Calculated properties

| crystal | symmetry | functional | density [g/cm³] | signed distance to the hull of all other phases (positive above) [meV atom⁻¹] | cohesive energy per atom [eV/atom] | D(EF) [per eV per atom] |
|---|---|---|---|---|---|---|
| Ti8Co16Ga7C2 | I4/mmm | r²SCAN | 7.86 | 87 | 4.89 | 0.31 |
| Hf2Ni3Be | P63/mmc | r²SCAN | 11.42 | 52 | 5.52 | 0.69 |